Simulation summary

Crystal; Space group; Case; Theory; Lowest optical phonon at the zone centre (negative if imaginary) [cm⁻¹]
SnSiC; P-3m1; same cell size and shape as GeSiC; HSE06; 28.02
MnAu2Ga; Fm-3m; -; r2SCAN; 75.30
In2Au4AsBi; Fmmm; same cell size and shape as In2Au4SbBi; PET-OMat-S (machine-learned potential); -26.52
Ba2ScBiO6; R-3; +2% biaxial strain in the (0001) plane; HSE06; 19.86